Crystal, Space group, Theory, Result
orthorhombic AlMoW2, "Ama2, #40", DFT (PBEsol), unit cell volume 241.5 Å³; number of atoms in the cell 16; volume per atom 15.09 Å³
In2PAs, I-42d, DFT (PBEsol), unit cell volume 425.8 Å³; number of formula units Z 4
rhombohedral FeF3, "R-3c, #167", r²SCAN+U, "unit cell volume (hexagonal axes, Z = 6) 307.4 Å³"
In2Al2NP3, Pmm2, DFT (PBEsol), unit cell volume (Z = 1) 158.2 Å³
hexagonal AgCaAs, "P-62m, #189", DFT (r2SCAN), unit cell volume (9 atoms) 192.0 Å³
tetragonal Mo2YN3, "P4/mmm, #123", DFT (r2SCAN), unit cell volume 440.3 Å³; number of atoms in the cell 36
Hf4CrCN4, I4mm, MACE-MPA-0 (machine-learned potential), unit cell volume (Z = 2) 226.7 Å³
Li2O, Fm-3m, rigid-ion Morse (force field), unit cell volume 98.82 Å³; number of formula units Z 4
tetragonal CdSe, "P42/mnm, #136", MACE-MPA-0 (machine-learned potential), unit cell volume 253.1 Å³; number of formula units Z 4; volume per atom 31.64 Å³
cubic LiNaS, "P-43m, #215", r²SCANh, unit cell volume (Z = 4) 229.3 Å³; volume per atom 19.11 Å³
HfVO4, C2/m, r²SCAN+U, unit cell volume (Z = 4) 311.5 Å³; volume per atom 12.98 Å³
tetragonal SnHf2SiO8, "I-4m2, #119", DFT (r2SCAN), unit cell volume 286.6 Å³; number of formula units Z 2
tetragonal AlGa2N3, "I-4m2, #119", DFT (PBEsol), unit cell volume (12 atoms) 136.8 Å³
monoclinic Sc4PAsBi2, "P2/m, #10", hybrid DFT (HSE06), unit cell volume 183.5 Å³; number of atoms in the cell 8
monoclinic CdHg4O5, "C2, #5", r²SCAN+rVV10, unit cell volume 308.6 Å³; number of formula units Z 2
Ta3NbMn2In2, I4/mmm, DFT (PBEsol), unit cell volume 531.2 Å³; number of atoms in the cell 32; volume per atom 16.60 Å³
tetragonal NiVBaSb2, "I-4m2, #119", DFT (r2SCAN), unit cell volume 254.6 Å³; number of formula units Z 2
rhombohedral CrIn3O6, "R-3, #148", DFT (r2SCAN), unit cell volume (hexagonal axes) 733.2 Å³; number of atoms in the cell 60
trigonal Sc2Zn2S5, "P-3m1, #164", DFT (LDA), unit cell volume 159.7 Å³; number of formula units Z 1; volume per atom 17.74 Å³
tetragonal Hf2GdGe2, "I4/mmm, #139", PET-OMat-S (machine-learned potential), unit cell volume (Z = 2) 217.9 Å³; volume per atom 21.79 Å³
rhombohedral Y3C, "R-3m, #166", SG4, "unit cell volume (hexagonal axes, Z = 3) 296.1 Å³"
RhAsS, P213, MS-B86bl, unit cell volume 195.1 Å³; number of formula units Z 4
monoclinic Al2Au2VNb, "C2/m, #12", DFT (r2SCAN), unit cell volume (12 atoms) 194.2 Å³; volume per atom 16.18 Å³
CuS, P6522, DFT (PBE), unit cell volume 189.2 Å³; number of formula units Z 6
rhombohedral TiBaO3, -, DFT (r2SCAN), unit cell volume (hexagonal axes) 195.4 Å³; number of formula units Z 3; volume per atom 13.02 Å³
cubic Mn4WTi, "F-43m, #216", MACE-MPA-0 (machine-learned potential), unit cell volume (24 atoms) 303.3 Å³
cubic InAs, "Pa-3, #205", PET-OMat-S (machine-learned potential), unit cell volume 431.3 Å³; number of atoms in the cell 16; volume per atom 26.96 Å³
Al4AsSb3, Pmm2, DFT (r2SCAN), unit cell volume 222.1 Å³; number of formula units Z 1; volume per atom 27.76 Å³
β-FeBiO3, -, r²SCAN+U+rVV10, unit cell volume (Z = 4) 238.2 Å³; volume per atom 11.91 Å³
MgAl2Se2Te2, C2, DFT (PBEsol), unit cell volume (14 atoms) 397.6 Å³
hexagonal Ga2Mo2C, "P63/mmc, #194", DFT (r2SCAN), unit cell volume (10 atoms) 144.5 Å³; volume per atom 14.45 Å³
PbSnPo2, R-3m, DFT (PBEsol), unit cell volume (hexagonal axes) 411.8 Å³; number of formula units Z 3; volume per atom 34.32 Å³